rhombohedral Li2AlB2 in R-3m; r2SCAN+rVV10; volume of the conventional unit cell (hexagonal axes, 15 atoms) 184.9 Å³
trigonal Cs4PTe in P-3m1; PBE; unit cell volume 613.8 Å³; number of atoms in the cell 12; volume per atom 51.15 Å³